With a learned potential, on a structure that the potential relaxed and DFT didn't, we obtain for FeSrBO4 (Pnma, orthorhombic) a volume after relaxation with a machine-learning interatomic potential instead of DFT of 12.34 A^3/atom, an energy of formation ΔEf from a machine-learned interatomic potential at the geometry optimized with that potential rather than DFT of -2.532 eV per atom and a ML-potential decomposition energy (negative if stable, structure relaxed by the potential and not by DFT) of 126 meV/atom.
With a learned potential, on a structure that the potential relaxed and DFT didn't, we obtain for NbP5O15 (C2) a volume after relaxation with a machine-learning interatomic potential instead of DFT of 13.54 A^3/atom, an energy of formation ΔEf from a machine-learned interatomic potential at the geometry optimized with that potential rather than DFT of -2.358 eV per atom and a ML-potential decomposition energy (negative if stable, structure relaxed by the potential and not by DFT) of 61 meV/atom.
Calculations on BeSr2N2 (I4/mmm, tetragonal) with a learned potential, on a structure that the potential relaxed and DFT didn't yield a volume after relaxation with a machine-learning interatomic potential instead of DFT of 17.07 A^3/atom, an energy of formation ΔEf from a machine-learned interatomic potential at the geometry optimized with that potential rather than DFT of -0.942 eV per atom and a ML-potential decomposition energy (negative if stable, structure relaxed by the potential and not by DFT) of -40 meV/atom.
Calculations on MnPdH2F6 (P21/c) with a learned potential, on a structure that the potential relaxed and DFT didn't yield a volume after relaxation with a machine-learning interatomic potential instead of DFT of 12.47 A^3/atom, an energy of formation ΔEf from a machine-learned interatomic potential at the geometry optimized with that potential rather than DFT of -1.874 eV per atom and a ML-potential decomposition energy (negative if stable, structure relaxed by the potential and not by DFT) of 66 meV/atom.
With a learned potential, on a structure that the potential relaxed and DFT didn't, we obtain for Pt4B (R3c) a volume after relaxation with a machine-learning interatomic potential instead of DFT of 13.80 A^3/atom, an energy of formation ΔEf from a machine-learned interatomic potential at the geometry optimized with that potential rather than DFT of -0.059 eV per atom and a ML-potential decomposition energy (negative if stable, structure relaxed by the potential and not by DFT) of 65 meV/atom.
Calculations on GaNi2Mg (Fm-3m, cubic) with a learned potential, on a structure that the potential relaxed and DFT didn't yield a volume after relaxation with a machine-learning interatomic potential instead of DFT of 12.64 A^3/atom, an energy of formation ΔEf from a machine-learned interatomic potential at the geometry optimized with that potential rather than DFT of -0.357 eV per atom and a ML-potential decomposition energy (negative if stable, structure relaxed by the potential and not by DFT) of 17 meV/atom.
Calculations on Li11N4 (Pm) with a learned potential, on a structure that the potential relaxed and DFT didn't yield a volume after relaxation with a machine-learning interatomic potential instead of DFT of 8.89 A^3/atom, an energy of formation ΔEf from a machine-learned interatomic potential at the geometry optimized with that potential rather than DFT of -0.361 eV per atom and a ML-potential decomposition energy (negative if stable, structure relaxed by the potential and not by DFT) of 78 meV/atom.